compound, space group, method, remark, formation energy per atom [eV/atom]
VTi2SiC4, P3m1, r²SCAN, -, -0.2
MgCdZn5O7, R3m, HSE, doubtful: it includes the strain energy of another functional's geometry, -1.6
Zr3FeGe3, C2/m, r²SCAN, -, -0.7
Ca2FeAl2Si3O13, P2_1/m, r2SCAN+U, -, -3.0
Ba3SrCu2O6, C2, r²SCAN, -, -2.2
K4Cu3Cl10, I4/mmm, r2SCAN+U, -, -1.4
Nb4TiMo3, P4/mmm, PET-MAD-S 1.6 (machine-learned potential), -, -0.1
Ba4PoSeI2, P2/m, r2SCAN+rVV10, -, -1.9
Li2(OH)I, Pnma, HSE06+D3, -, -1.6
Ba3Ti2S6, I4/mmm, r²SCAN, -, -2.1
NbFe2Au7, P4/mmm, r²SCAN, -, 0.1
YLuCo2C2, Fmmm, HSE, doubtful, -0.4
BaLaO, P4/nmm, r2SCAN+rVV10, -, -2.0
RbPbCo2Cl8, R-3, r2SCAN+U+rVV10, -, -1.2
Au4AlSn, C2/m, r²SCAN, -, -0.1
Cd4Se3Te, Pmmm, GGA-PBEsol, -, -0.4
Ti2RhZn, P4/mmm, r²SCAN, -, -0.5
BaIrIn2, Cmcm, optB86b-vdW, -, -0.4
Hf2CrAl3, R-3m, r²SCAN, -, -0.4
CaNi8Zn15, Cm, r²SCAN, -, -0.2
Sc3Ni2Zn, P4/mmm, GGA-PBEsol, -, -0.5
MnFeF6, C2/c, r2SCAN+U, -, -2.7
Y3PtZn2, P-3m1, r2SCAN+D3(BJ)-ATM, -, -0.7
CsTm2Cu3Se5, Cmcm, r2SCAN+rVV10, -, -1.3
CaPd3Sn2, Pnma, r²SCAN, -, -0.7
ZrCuSiP, P4/nmm, r²SCAN, -, -0.8
Fe6CoNi, R-3m, r²SCAN, -, -0.1
Hf4CoSi, P4/mcc, r²SCAN, -, -0.4
Mo2TcSe4, P-1, r2SCAN+rVV10, -, -0.7
Y3Ni2PtIn3, P-62m, r²SCAN, -, -0.7
Rb3NaTe2, Ibam, HSE, -, -1.1
YBiMgGeO6, P2_1, HSE, -, -2.3